Computed values

Within r²SCAN-L, tetragonal InSnZn (P4/nmm) is found to have a volume of the conventional unit cell of 148.3 Å³ and a number of formula units Z of 2.
trigonal Cu6S5Te (P3m1) was studied in revPBE, where its volume of the conventional unit cell equals 236.1 Å³, its number of atoms in the cell equals 12 and its volume per atom equals 19.68 Å³.
cubic Cl4NaTl3 (Pm-3m) was studied in r²SCAN+rVV10, where its volume of the conventional unit cell (8 atoms) equals 244.6 Å³.
Within optPBE-vdW, orthorhombic Mo5W (Cmmm) is found to have a volume of the conventional unit cell of 191.8 Å³, a number of atoms in the cell of 12 and a volume per atom of 15.98 Å³.
Within GGA-PBE, rhombohedral In2S4Zn is found to have a volume of the conventional unit cell (hexagonal axes, Z = 3) of 506.9 Å³.
Within r²SCAN, monoclinic Al3InN8Sc4 (P2/m) is found to have a volume of the conventional unit cell of 167.9 Å³, a number of atoms in the cell of 16 and a volume per atom of 10.49 Å³.
Within r²SCAN+SOC, trigonal C3N3Ta2Ti4 (P3m1) is found to have a volume of the conventional unit cell of 122.4 Å³, a number of formula units Z of 1 and a volume per atom of 10.20 Å³.
V2InN (P63/mmc) was studied in OFR2, where its volume of the conventional unit cell (8 atoms) equals 103.3 Å³.
Al14P8Te9 (P21) was studied in r²SCAN, where its volume of the conventional unit cell equals 1820 Å³ and its number of formula units Z equals 2.
Within PET-OMAD-S (machine-learned potential), tetragonal Pt4Ta3 (I4/mmm) is found to have a volume of the conventional unit cell (14 atoms) of 226.9 Å³.
Within PET-OMat-S (machine-learned potential), orthorhombic Mn2Ni6PdPt5Ru2 (Fmm2) is found to have a volume of the conventional unit cell (64 atoms) of 858.9 Å³.
Within r²SCAN, tetragonal Au2Ga2Na (I4/mmm) is found to have a volume of the conventional unit cell (10 atoms) of 205.4 Å³.